Formula	Symmetry	Method	Excess of the RPA's formation energy over the functional's [eV per atom]
CuSbS	Pnma, orthorhombic	derived from VASP (r2SCAN) and from the RPA on formation and cohesion (on r2SCAN's orbitals)	-0.005